Compound & Symmetry & System & Functional & Remark & Result \\
\hline
CuErS$_2$ & Pnma, orthorhombic & Er$_{\mathrm{i}}$ & r2SCAN with HSE06 band edges & 4f levels left out & charge-state transition level (3+/2+) referenced to the VBM 1.71 eV; charge-state transition level (3+/2+) under the CBM 0.95 eV; charge-state transition level (2+/+) referenced to the VBM 2.08 eV; charge-state transition level (2+/+) under the CBM 0.58 eV; charge-state transition level (+/0) referenced to the VBM 2.50 eV; donor ionization energy (+/0) 0.16 eV \\
spinel magnesium scandium sulfide & - & Sc$_{\mathrm{i}}$ & HSE06 & further charges may be stable & charge-state transition level (3+/2+) referenced to the VBM 1.87 eV; charge-state transition level (3+/2+) under the CBM 0.76 eV; charge-state transition level (2+/+) referenced to the VBM 2.41 eV; charge-state transition level (2+/+) under the CBM 0.23 eV \\
Cu2GaBS4 & I-4 & N on S's site & HSE06 & further charges may be stable & acceptor ionization energy (0/−) 0.49 eV; charge-state transition level (0/−) under the CBM 2.59 eV \\
Nb2S9 & P-1 & F on S's site, site 2i at 0.4 0.09 0.21 & DD-RSH-CAM & - & acceptor ionization energy (0/−) 0.86 eV; charge-state transition level (0/−) under the CBM 1.54 eV \\